Simulation summary

crystal, symmetry, functional, remark, result
FeSn₃(PO₄)₆, R3, r2SCAN+U, -, on-site magnetic moment m_Fe 4.05 Bohr magnetons
Ta₂RuPtSn₂, I4̄2d, r2SCAN, -, EFG V_zz (Ta) -5.00 ×10²¹ V/m²; (V_xx − V_yy)/V_zz at the Ta site 0.85; magnitude of e²qQ/h at the Ta site 383 MHz; highest NQR transition frequency for Ta 75.7 MHz; EFG V_zz (Ru) 1.04 ×10²¹ V/m²; (V_xx − V_yy)/V_zz at the Ru site 0.00
BaCuSn, C2/m, r2SCAN, -, bulk modulus B_0 37 GPa
Ta2VB2, P4/mbm, r2SCAN, -, ρλ along the worst axis 16.6 ×10⁻¹⁶ Ω m²
PtSi/InAlP₂(001) Schottky contact, -, r2SCAN with HSE06 band edges, this method failed a lab check: a barrier's change between two contacts on one III–V crystal; this method failed a lab check: a barrier's change between two nitrides or other such compounds on Si or Ge, barrier height Φ_Bn 1.28 eV; barrier height Φ_Bp 0.952 eV
FrYMnTe₃, Cmcm, r2SCAN+rVV10, -, net spin moment 0.00 Bohr magnetons per atom
La₆Ru₂RhPt, R3, r2SCAN, -, distance between the nearest lanthanum and rhodium atoms 2.85 Å; distance between the nearest lanthanum and ruthenium atoms 2.86 Å; distance between the nearest lanthanum and platinum atoms 2.93 Å
Ca₂MgSb₂, Cmc2₁, r2SCAN+rVV10, -, √⟨u²⟩ per Cartesian component for Ca at 0 K 0.058 Å; √⟨u²⟩ per Cartesian component for Mg at 0 K 0.061 Å; √⟨u²⟩ per Cartesian component for Sb at 0 K 0.042 Å